DFT results

According to DFT-r2SCAN, Na$_2$CaHfO$_4$ (P2/m) has an electron mass (along b) of 0.46 m_e, an electron mass (along [101]) of 2.0 m_e and an electron mass (along [10−1]) of 3.4 m_e.
According to DFT-r2SCAN, Mg$_3$ZrCo$_8$ (R3m) has an energy of formation of -0.1 eV/atom.